Calculated properties

When InAl3P2Sb2 in Cmm2 is calculated with PBE0, the Debye temperature ΘD from the average sound velocity is 339.7 K.

We ran r2SCAN+U shifted to the HSE06 gap on TlNiMo2O8 in P-3m1 and found that its calculated E_onset − Eg is 0.31 eV, its E_onset (direct absorption, α = 10/μm) is 1.16 eV, its direct absorption coefficient at 589 nm is 2.7 per μm and its limiting efficiency of a 0.5-micrometre-thick solar cell based on the direct absorption spectrum is 10.2 %.

We ran r2SCAN on Nb3Mo3SnSi in R3 and found that its mean atomic volume is 16.5 Å^3/atom.

We ran r2SCAN+U+rVV10 on Tl2AgVBr6 in P-1 and found that its nearest-neighbour V–Br distance is 2.54 Å, its nearest-neighbour Ag–Br distance is 2.74 Å and its nearest-neighbour Tl–Br distance is 3.32 Å.

We ran r2SCAN on Zr3Al3C in Fd-3m and found that its reflectivity (450 nm) is 48 %, its reflectivity (550 nm) is 46 %, its reflectivity (633 nm) is 45 % and its reflectivity (650 nm) is 44 %.

When YCrO3 in R-3c is calculated with r2SCAN+U (remark: has imaginary modes), the lowest phonon frequency ω_min (imaginary shown as negative) is -81 cm⁻¹ and the phonon cut-off frequency ν_max is 755 cm⁻¹.

We ran r2SCAN+rVV10 on Se2F in P1 and found that its mean phonon frequency ⟨ω⟩ for Se atoms is 152 cm⁻¹ and its mean phonon frequency ⟨ω⟩ for F atoms is 232 cm⁻¹.

When Ca2NiAgN in P4/mmm is calculated with r2SCAN, the wavelength of the reflectance dip is 480 nm and the reflectance R(λ_dip) is 41 %.